Simulation summary

Compound & Symmetry & System & Functional & Remark & Result \\
\hline
AgSO4 & I-4 & - & r2SCAN & - & in-plane (ab) electron effective mass 3.8 m_0 \\
PtIrBr7 & P-1 & - & r2SCAN+rVV10 & - & density 6.51 g cm⁻³; formation energy ΔE_cp relative to the most competing phases 3 meV/atom; cohesive energy E_c 3.02 eV per atom \\
RuAl(100)/PbPo(100) interface & - & - & r2SCAN+rVV10 & - & shortest interatomic distance across the interface 2.66 Å; interface dipole 0.37 eV \\
YAuTe2 & Ima2 & - & HSE06 & - & computed band gap 0.5 eV \\
Sr3MnFeO7 & I4mm & - & r2SCAN+U & - & computed band gap 0.2 eV \\
RbMgCrCl6 & P312 & - & SCAN & - & net magnetization 0.3 μB/atom \\
Y2Pd6Sb3 & P-62m & - & r2SCAN & - & Y 4d projected DOS at the Fermi level (states/eV per Y atom) 0.61; Pd 4d projected DOS at the Fermi level (states/eV per Pd atom) 0.25; Sb 5s projected DOS at the Fermi level (states/eV per Sb atom) 0.029; Sb 5p projected DOS at the Fermi level (states/eV per Sb atom) 0.29 \\
Ba2ScGaO5 & Imma & n-type conduction & r2SCAN+SOC & - & thermopower at 600 K for a doping level of 1e+18 cm⁻³ -524 μV/K; thermopower at 600 K for a doping level of 1e+19 cm⁻³ -328 μV/K; thermopower at 600 K for a doping level of 1e+20 cm⁻³ -149 μV/K; thermopower at 600 K for a doping level of 1e+21 cm⁻³ -42 μV/K \\
RuGa2 & Fddd & +2.25% biaxial strain in the (001) plane, other dimensions held & r2SCAN & - & E(ε) − E(0) 14.99 meV/atom; ⟨σ_∥⟩ (tension positive) 7.485 GPa \\
NaMgP & F-43m & same cell size and shape as NaMgAs & PBEsol & without LO-TO splitting & maximum zone-center phonon frequency (no LO-TO splitting) 229 cm-1 \\
MnSn2I6 & P-31m & - & r2SCAN+U+rVV10 & - & absolute local spin moment on Mn including SOC 4.64 Bohr magnetons \\
SnTeSe4 & C2/m & - & r2SCAN+rVV10 & - & shear modulus G 16.9 GPa; modulus of elasticity in tension 42.9 GPa; Poisson's ratio (μ) 0.27; density 5.74 g cm⁻³; bulk modulus −V(∂P/∂V) 26.4 GPa; A^U 2.5 \\
Y2RhTe & R3m & - & r2SCAN+rVV10 & - & Y 4d projected DOS at the Fermi level (states/eV per Y atom) 0.78; Rh 4d projected DOS at the Fermi level (states/eV per Rh atom) 0.22; Te 5s projected DOS at the Fermi level (states/eV per Te atom) 0.024; Te 5p projected DOS at the Fermi level (states/eV per Te atom) 0.12 \\
β-Si3N4 & P63/m & O on N's site next to O on N's site & r2SCAN & the host may rearrange around O_N–O_N(-2) & (0/2−) charge transition level above the VBM 3.61 eV \\
RbLaSe4 & P4/nbm & - & r2SCAN+rVV10 shifted to the HSE06 gap & - & computed absorption edge offset above E_g 0.79 eV; photon energy hν at the 10 per micron onset of direct absorption 2.83 eV; coefficient of direct absorption for 589 nm light 0.00 per μm; ideal solar cell efficiency for a 0.5 μm thick absorber with direct absorption only 9.1 % \\
Ca2RuZn3 & R-3m & - & r2SCAN & - & mean atomic volume 19 Å3/atom \\